Calculations on Mg2MoN3 [C2/c, #15] with hybrid DFT (HSE06) yield a density of states within about 0.4 eV of the Fermi energy of 0.098 states/eV per atom.